Calculated properties

DFT-HSE06 run on In2V2N (space group No. 166) finished: ΔHf = -0.51 eV/atom
r2SCAN+rVV10 run on Be2Tl3NaCl8 (space group No. 164) finished: ΔHf = -1.58 eV/atom
RPA@r2SCAN run on CaV2O6 (space group P-31m) finished: ΔHf = -2.56 eV/atom; vs measured: CaV2O6 (C2/m): formation enthalpy -2330 kJ/mol (298 K)
DFT-r2SCAN run on spinel germanium nitride finished: ΔHf = -0.06 eV/atom; vs measured: Ge3N4 (phase not stated): formation enthalpy -65.3 kJ/mol (298 K)
r2SCAN+rVV10 run on C15H8F3NO2 (space group No. 9) finished: ΔHf = -0.36 eV/atom
DFT-r2SCAN run on WNbSrTe5 (space group No. 11) finished: ΔHf = -0.67 eV/atom
r2SCAN+rVV10 run on Ag2Te2Se5 (space group Ima2) finished: ΔHf = 0.01 eV/atom
DFT-r2SCAN run on Zn3Au4Hf (space group No. 123) finished: ΔHf = -0.30 eV/atom